Computed values

Calculations on glassy 70Al₂O₃-30P₂O₅ (mol%) with r2SCAN+rVV10 (remark: a learned potential made the glass) yield a harmonic heat capacity (500 K) of 0.984 J/(g K) and a harmonic heat capacity (600 K) of 1.04 J/(g K).
With r2SCAN+rVV10, we obtain for glassy Si₂₅C₄₈H₂₇ (2.115 g/cm3) (remark: a learned potential made the glass) a harmonic heat capacity (100 K) of 0.190 J/(g K), a harmonic heat capacity (150 K) of 0.367 J/(g K), a harmonic heat capacity (200 K) of 0.544 J/(g K), a harmonic heat capacity (250 K) of 0.710 J/(g K), a harmonic heat capacity (300 K) of 0.858 J/(g K) and a harmonic heat capacity (400 K) of 1.09 J/(g K).
With DFT (r2SCAN), we obtain for melt-quenched amorphous Fe₇₃Zr₁₃Si₁₄ (remark: a learned potential made the glass) a harmonic heat capacity (500 K) of 0.426 J/(g K) and a harmonic heat capacity (600 K) of 0.431 J/(g K).
With DFT (r2SCAN), we obtain for amorphous Fe70B18Mo12 (remark: a learned potential made the glass) a harmonic heat capacity (500 K) of 0.449 J/(g K) and a harmonic heat capacity (600 K) of 0.456 J/(g K).